{"compound": "Nb₂O₅", "space_group": "C2/m", "system": "-0.8% uniaxial strain along [100]", "method": "GGA-PBEsol", "strain energy Es [meV/atom]": 0.119, "uniaxial stress (tension positive) [GPa]": -0.272}
{"compound": "BiScSb₂Se₂Te₄", "space_group": "Pm", "system": "+1.5% biaxial strain in the (010) plane, other dimensions held", "method": "r²SCAN+D3(BJ)", "strain energy Es [meV/atom]": 2.585, "average in-plane stress (σxx + σyy)/2 (tensile > 0) [GPa]": 0.842}
{"compound": "zinc-blende CdS", "system": "+1% biaxial strain in the (111) plane", "method": "PET-MAD-S 1.6 (machine-learned potential)", "strain energy Es [meV/atom]": 1.574, "average in-plane stress (σxx + σyy)/2 (tensile > 0) [GPa]": 0.946}
{"compound": "BiYSr₂O₂Te₃", "space_group": "Cm", "system": "+2.4% biaxial strain in the (001) plane, other dimensions held", "method": "PET-MAD-S 1.6 (machine-learned potential)", "strain energy Es [meV/atom]": 7.237, "average in-plane stress (σxx + σyy)/2 (tensile > 0) [GPa]": 1.620}